Simulation summary

| formula | symmetry | case | functional | log10 of O's tracer diffusion coefficient (or its upper limit) at 1200 K with 2% of its sites empty, in dynamics under a potential corrected by DFT [cm²/s] | log ionic conductivity of O (or its upper limit) at 1200 K with 2% of its sites empty [log₁₀ of S/cm] |
|---|---|---|---|---|---|
| CaCeBi₂O₆ | P-1, triclinic | element: O, temperature: 1200, vacancies: 2 | PET-OMat corrected by r²SCAN, by classical dynamics | -6.32 | -0.82 |